r2SCAN run on Y₂RuF₂ [I4/mmm, #139] finished: E_hull = 70 meV per atom, E_coh = 5.73 eV/atom, density of states at the Fermi level = 0.21 per eV per atom, bare electronic specific heat coefficient γ = 2.45 mJ/(mol K²), D_calc = 6.48 g/cm^3
r2SCAN run on V₂MoMn₃ [P4/mmm, #123] finished: E_hull = 88 meV per atom, E_coh = 4.18 eV/atom, density of states at the Fermi level = 0.81 per eV per atom, bare electronic specific heat coefficient γ = 11.52 mJ/(mol K²), D_calc = 7.44 g/cm^3
r2SCAN run on YPt₂Au [P4/mmm, #123] finished: E_hull = 16 meV per atom, E_coh = 5.69 eV/atom, density of states at the Fermi level = 0.20 per eV per atom, bare electronic specific heat coefficient γ = 1.92 mJ/(mol K²), D_calc = 15.75 g/cm^3, ΔHf (incl. SOC) = -0.934 eV/atom
r2SCAN run on Sc₂AgZn₃ [Fmmm, #69] finished: E_hull = 34 meV per atom, E_coh = 2.90 eV/atom, density of states at the Fermi level = 0.51 per eV per atom, bare electronic specific heat coefficient γ = 7.14 mJ/(mol K²), D_calc = 6.19 g/cm^3
r2SCAN run on ordered Sr₀.₃₇₅Ca₀.₆₂₅ [R3̄m, #166] finished: E_hull = 20 meV per atom, E_coh = 1.96 eV/atom, density of states at the Fermi level = 0.74 per eV per atom, bare electronic specific heat coefficient γ = 1.74 mJ/(mol K²), D_calc = 2.00 g/cm^3
r2SCAN run on Sc₄RuAl [C2/c, #15] finished: E_hull = 100 meV per atom, E_coh = 4.67 eV/atom, density of states at the Fermi level = 0.95 per eV per atom, bare electronic specific heat coefficient γ = 13.50 mJ/(mol K²), D_calc = 3.92 g/cm^3
r2SCAN run on Ba₄Ag₃Sn [Pmm2, #25] finished: E_hull = 76 meV per atom, E_coh = 2.89 eV/atom, density of states at the Fermi level = 0.65 per eV per atom, bare electronic specific heat coefficient γ = 12.32 mJ/(mol K²), D_calc = 5.49 g/cm^3, ΔHf (incl. SOC) = -0.389 eV/atom
r2SCAN run on Ni11As8 [P41212] finished: E_hull = 0.0 meV per atom, E_coh = 4.21 eV/atom, density of states at the Fermi level = 0.48 per eV per atom, bare electronic specific heat coefficient γ = 21.3 mJ/(mol K²), D_calc = 8.16 g/cm^3; vs experiment: density = 8.0343 g/cm³ (maucherite, X-ray density)
r2SCAN run on PrRu₂Al₁₀ [Cmcm, #63] finished: E_hull = 0.0 meV per atom, density of states at the Fermi level = 0.22 per eV per atom, bare electronic specific heat coefficient γ = 6.8 mJ/(mol K²), D_calc = 4.77 g/cm^3
r2SCAN run on CrPd₆Sn [P4/mmm, #123] finished: E_hull = 21 meV per atom, E_coh = 4.23 eV/atom, density of states at the Fermi level = 0.89 per eV per atom, bare electronic specific heat coefficient γ = 16.72 mJ/(mol K²), D_calc = 10.91 g/cm^3, ΔHf (incl. SOC) = -0.306 eV/atom
r2SCAN run on Hf₃Co₂ [C2/m, #12] finished: E_hull = 95 meV per atom, E_coh = 5.94 eV/atom, density of states at the Fermi level = 0.69 per eV per atom, bare electronic specific heat coefficient γ = 8.15 mJ/(mol K²), D_calc = 12.59 g/cm^3, ΔHf (incl. SOC) = -0.245 eV/atom
r²SCAN+U run on BaLaTi2O6 [P4/mmm] finished: E_hull = 3 meV per atom, density of states at the Fermi level = 0.19 per eV per atom, bare electronic specific heat coefficient γ = 4.5 mJ/(mol K²), D_calc = 6.20 g/cm^3
r²SCAN+rVV10 run on Ba₂InSnS₅ [Cmc2₁, #36] finished: E_hull = 77 meV per atom, E_coh = 4.33 eV/atom, density of states at the Fermi level = 0.11 per eV per atom, bare electronic specific heat coefficient γ = 2.43 mJ/(mol K²), D_calc = 4.66 g/cm^3, ΔHf (incl. SOC) = -1.446 eV/atom
r2SCAN run on Ca₅AuGa₄ [P4/mmm, #123] finished: E_hull = 54 meV per atom, E_coh = 3.06 eV/atom, density of states at the Fermi level = 0.47 per eV per atom, bare electronic specific heat coefficient γ = 11.0 mJ/(mol K²), D_calc = 4.66 g/cm^3, ΔHf (incl. SOC) = -0.546 eV/atom
r2SCAN run on Ta₇P₄ [C2/m, #12] finished: E_hull = 33 meV per atom, E_coh = 7.12 eV/atom, density of states at the Fermi level = 0.48 per eV per atom, bare electronic specific heat coefficient γ = 12.3 mJ/(mol K²), D_calc = 13.52 g/cm^3, ΔHf (incl. SOC) = -0.826 eV/atom
r2SCAN run on Mn₃As₂ [C2/m, #12] finished: E_hull = 31 meV per atom, E_coh = 3.48 eV/atom, density of states at the Fermi level = 0.30 per eV per atom, bare electronic specific heat coefficient γ = 3.50 mJ/(mol K²), D_calc = 6.12 g/cm^3
r2SCAN run on NiRh2Pt [I-4m2] finished: E_hull = 28 meV per atom, E_coh = 5.34 eV/atom, density of states at the Fermi level = 1.23 per eV per atom, bare electronic specific heat coefficient γ = 11.60 mJ/(mol K²), D_calc = 14.17 g/cm^3, ΔHf (incl. SOC) = -0.041 eV/atom
r2SCAN run on SrPdGaSn [R3m, #160] finished: E_hull = 52 meV per atom, E_coh = 3.67 eV/atom, density of states at the Fermi level = 0.42 per eV per atom, bare electronic specific heat coefficient γ = 3.96 mJ/(mol K²), D_calc = 6.39 g/cm^3, ΔHf (incl. SOC) = -0.673 eV/atom
r2SCAN run on LuCuSn [P6₃/mmc, #194] finished: E_hull = 90 meV per atom, E_coh = 4.36 eV/atom, density of states at the Fermi level = 0.31 per eV per atom, bare electronic specific heat coefficient γ = 2.16 mJ/(mol K²), D_calc = 9.64 g/cm^3, ΔHf (incl. SOC) = -0.527 eV/atom
r2SCAN run on W₂MoMn₅B₂ [P4/mbm, #127] finished: E_hull = 171 meV per atom, E_coh = 5.07 eV/atom, density of states at the Fermi level = 0.58 per eV per atom, bare electronic specific heat coefficient γ = 13.6 mJ/(mol K²), D_calc = 10.99 g/cm^3, ΔHf (incl. SOC) = -0.055 eV/atom
r2SCAN run on Ca₂Pt₄CuSi₃ [P4̄m2, #115] finished: E_hull = 12 meV per atom, E_coh = 5.41 eV/atom, density of states at the Fermi level = 0.52 per eV per atom, bare electronic specific heat coefficient γ = 12.2 mJ/(mol K²), D_calc = 9.63 g/cm^3, ΔHf (incl. SOC) = -0.909 eV/atom
r2SCAN run on MgVPd₁₄ [P4/mmm, #123] finished: E_hull = 20 meV per atom, E_coh = 4.19 eV/atom, density of states at the Fermi level = 1.09 per eV per atom, bare electronic specific heat coefficient γ = 41.3 mJ/(mol K²), D_calc = 10.94 g/cm^3
r2SCAN run on ScCr₂B₆ [Immm, #71] finished: E_hull = 105 meV per atom, E_coh = 5.85 eV/atom, density of states at the Fermi level = 0.36 per eV per atom, bare electronic specific heat coefficient γ = 7.65 mJ/(mol K²), D_calc = 4.50 g/cm^3
r2SCAN run on Cs₆VF₁₂ [R3̄, #148] finished: E_hull = 58 meV per atom, E_coh = 3.80 eV/atom, density of states at the Fermi level = 0.42 per eV per atom, bare electronic specific heat coefficient γ = 18.8 mJ/(mol K²), D_calc = 3.33 g/cm^3